Simulation summary

Within r2SCAN, Hf2B3 [Cmcm] is found to have a unit cell volume (20 atoms) of 221.6 Å³.
Within r2SCAN, V3Mo2B6 [Cmmm] is found to have a unit cell volume of 201.3 Å³ and a number of formula units Z of 2.